## TaNb₁₂In₃ (Fm3̄)
r²SCAN results
cell volume per atom: 18.6 A^3/atom

## TlPaWO6 (Imma)
r2SCAN shifted to the HSE06 gap results
refractive index along the a axis at 589 nm: 2.22
refractive index at 589 nm for light polarized along b: 2.21
RI at 589 nm (along c): 2.23

## Nb₆IrSn (Pm3̄)
r²SCAN results
cell volume per atom: 17.8 A^3/atom

## SrTl (Pm3̄m)
GGA-PBEsol results
B0: 30 GPa

## chalcopyrite CuInSe2 (I-42d)
r²SCAN results
cell length a: 5.803 Å
unit-cell parameter c: 11.67 Å
D_calc: 5.683 g cm⁻³
avg. NN distance rNN: 2.472 Å
shortest distance between copper and a neighbouring atom: 2.422 Å
experimental value: a = 5.79, c = 11.62 Å (chalcopyrite), density = 5.77 g/cm³ (chalcopyrite)

## ilmenite-type MgGeO₃ (R3̄), tungsten substituting for magnesium, 1 out of 8
r²SCAN results
substitution energy E_sub: 7.80 eV

## Pb₃TiO₄ (Cm)
r2SCAN+U+rVV10 results
cell volume per atom: 17.2 A^3/atom

## GaNbO₄ (F4̄3m)
GGA-PBEsol results
min. optical phonon freq. at Γ (imag. as negative): 24.82 1/cm
average ε∞: 2.443
orientationally averaged refractive index in the long-wavelength limit: 1.563
extraordinary minus ordinary refractive index: 0.000

## CoNi5Ir (I4mm)
GGA-PBEsol results
E_form: 0.05 eV per atom

## BaSr₃Cu₄Sb₄ (C2/m)
GGA-PBEsol results
min. optical phonon freq. at Γ (imag. as negative): 61.71 1/cm

## Pd4InSn2Sb (I4/mmm)
r²SCAN results
D_calc: 9.040 g cm⁻³
avg. NN distance rNN: 2.731 Å
cell length a: 5.482 Å
unit-cell parameter c: 11.00 Å
⟨dNN⟩ (Pd site, 6-fold coordination): 2.744 Å

## Co₂(PO₄)(OH) (Pnnm)
r2SCAN+U results
B0: 95 GPa